[DFT-r2SCAN] tetragonal LiSr2CuO4 (P4/mmm, #123): unit cell volume = 105.3 Å³, number of atoms in the cell = 8, volume per atom = 13.17 Å³
[DFT (LDA)] orthorhombic Cs2Au2HfSe4 (C222, #21): unit cell volume (18 atoms) = 512.1 Å³, volume per atom = 28.45 Å³
[SevenNet-l3i5+D3(BJ) (machine-learned potential)] alpha-Mg3Bi2: cell volume (Z = 1) = 137.7 Å³
[DFT-r2SCAN] tetragonal CeNi2B2C (I4/mmm, #139): unit-cell volume = 132.9 Å³, number of formula units Z = 2
[DFT-r2SCAN] cubic Ag12In3Bi (Im-3m, #229): volume of the unit cell (Z = 2) = 605.5 Å³
[MACE-MPA-0 (machine-learned potential)] rhombohedral ZnAuGaO4 (R3m, #160): volume of the unit cell (hexagonal axes) = 258.2 Å³, number of atoms in the cell = 21
[RPBE] hexagonal Sc3In: unit-cell volume = 193.0 Å³, number of formula units Z = 2
[r²SCAN+D3(BJ)] monoclinic Ga2Sb2Se3Te3 (P2/m, #10): unit cell volume = 272.3 Å³, number of atoms in the cell = 10
[MACE-MPA-0 (machine-learned potential)] ScIn3Al3N7 (Cm): unit cell volume (28 atoms) = 369.7 Å³, volume per atom = 13.20 Å³
[DFT-r2SCAN] tetragonal HfLu2Au (P4/mmm, #123): volume of the unit cell (4 atoms) = 93.19 Å³
[DFT-r2SCAN] tetragonal TlNi2Te2 (I4/mmm, #139): cell volume V (Z = 2) = 233.0 Å³, volume per atom = 23.30 Å³
[DFT-PBEsol] trigonal Ga2AlP3 (P3m1, #156): unit-cell volume = 121.3 Å³, number of formula units Z = 1, volume per atom = 20.22 Å³
[r²SCAN+U] triclinic NaCoTaO4 (P1, #1): unit-cell volume = 710.6 Å³, number of atoms in the cell = 63, volume per atom = 11.28 Å³
[DFT-HSE06] orthorhombic IrCoRhAl4 (Amm2, #38): unit-cell volume (Z = 2) = 195.8 Å³
[DFT-r2SCAN] monoclinic Ti4VFe (C2/m, #12): cell volume (Z = 2) = 183.1 Å³
[DFT-r2SCAN] tetragonal ScHfRhZn (P4mm, #99): volume of the unit cell (4 atoms) = 70.24 Å³